Calculated properties

Within r²SCAN, the tin 3d core state in ilmenite-type ZnSnO3 (reference: white tin, in space group 141) is found to have a binding energy from the valence band top of 484.37 eV, a binding energy shift of -0.53 eV, an initial state part of the shift of -2.28 eV and a screening part of the shift of 1.75 eV.